First-principles data

Formula  Symmetry  Method  Remark  Result
Ba4C4BrCl  C2  DFT-r2SCAN  -  volume of the unit cell 545.6 Å³; number of formula units Z 2
Fe  Fm-3m  DFT-PBE  doubtful  volume of the unit cell (4 atoms) 41.27 Å³
intermetallic Au3Ga2Al  Pmmn  MACE-MPA-0 (machine-learned potential)  -  volume of the unit cell (12 atoms) 212.8 Å³
In2Sc6CN  P4/mmm  MACE-MPA-0 (machine-learned potential)  -  volume of the unit cell 183.5 Å³; number of atoms in the cell 10
zirconium(III) chloride (ZrCl3)  P63/mcm  r²SCAN+rVV10  -  volume of the unit cell (8 atoms) 209.7 Å³
TlNaNiF4  I4mm  PET-OMat-S (machine-learned potential)  -  volume of the unit cell 223.7 Å³; number of formula units Z 2
intermetallic TiZn2In  P4/mmm  r²SCAN+rVV10  -  volume of the unit cell (4 atoms) 65.08 Å³
GeSiO4  Cc  rigid-ion Morse (force field)  doubtful: it relaxed to a cell whose proportions differ from the given one's by over 8%  volume of the unit cell 987.5 Å³; number of atoms in the cell 48
Rb2NiBr5  I4mm  DFT-HSE06  -  volume of the unit cell 572.7 Å³; number of formula units Z 2
TaSi3C4  P3m1  DFT-PBEsol  -  volume of the unit cell (Z = 1) 90.36 Å³; volume per atom 11.30 Å³
CaNaKSiS4  P2  DFT-HSE06  -  volume of the unit cell (16 atoms) 387.4 Å³
C20H30Cl2O2P2Pt  P-1  r²SCAN+rVV10  -  volume of the unit cell 539.2 Å³; number of atoms in the cell 57
delafossite copper(I) gallium oxide  -  AM05  -  volume of the unit cell (hexagonal axes) 131.5 Å³; number of formula units Z 3
PbSi4C3Ge2  Cm  r²SCAN+rVV10  -  volume of the unit cell 304.3 Å³; number of formula units Z 2; volume per atom 15.22 Å³
La2SbBr2  P-3m1  r²SCAN+D3(BJ)  -  volume of the unit cell (5 atoms) 173.7 Å³
scandium titanium nitride (ScTi9N9)  P-1  DFT-r2SCAN  -  volume of the unit cell (Z = 1) 192.5 Å³
Ga3AgPtPd3La2  Cm  DFT-PBEsol  -  volume of the unit cell (Z = 4) 769.9 Å³
Cu3PBi  P-6m2  PBE+D3  -  volume of the unit cell 99.41 Å³; number of atoms in the cell 5
intermetallic PrMgPt  P-62m  DFT-r2SCAN  -  volume of the unit cell (Z = 3) 206.2 Å³
Hg4Te3Se  P-43m  revPBE+D3(BJ)  -  volume of the unit cell 268.1 Å³; number of formula units Z 1
iridium platinum nickel silicide (IrPt2Ni5Si8)  Pm  PET-MAD-S 1.6 (machine-learned potential)  -  volume of the unit cell 208.5 Å³; number of atoms in the cell 16
La2Ni4CuSb3  P-4m2  DFT-r2SCAN  -  volume of the unit cell 191.3 Å³; number of atoms in the cell 10; volume per atom 19.13 Å³
intermetallic WNi3Zn2  P4/mmm  DFT-PBEsol  -  volume of the unit cell 71.82 Å³; number of formula units Z 1; volume per atom 11.97 Å³
holmium orthocobaltite (HoCoO3)  Pnma  vdW-DF2  -  volume of the unit cell (20 atoms) 221.6 Å³
Sc5PSe4  I4/m  r²SCAN+rVV10  -  volume of the unit cell (Z = 2) 399.0 Å³
Ca4Sb2N  I4/mmm  DFT-PBEsol  -  volume of the unit cell (14 atoms) 354.3 Å³; volume per atom 25.31 Å³
Pd3RuSiGe3  Pm  DFT-r2SCAN  -  volume of the unit cell 123.1 Å³; number of atoms in the cell 8; volume per atom 15.39 Å³
Cs2AuBi  Cmcm  DFT-r2SCAN  -  volume of the unit cell (Z = 4) 715.2 Å³; volume per atom 44.70 Å³
dicesium oxide (Cs2O)  Pnnm  DFT-PBE  -  volume of the unit cell (Z = 2) 216.1 Å³
intermetallic Hf4CoBi2  I4/mcm  DFT-r2SCAN  -  volume of the unit cell (28 atoms) 625.8 Å³
L12 FePt3  Pm-3m  SCAN+rVV10  not the ground state  volume of the unit cell 56.54 Å³; number of atoms in the cell 4
magnesium manganese mercury telluride (Mg3Mn2HgTe6)  P3m1  DFT-r2SCAN  not the ground state  volume of the unit cell 402.5 Å³; number of formula units Z 1; volume per atom 33.54 Å³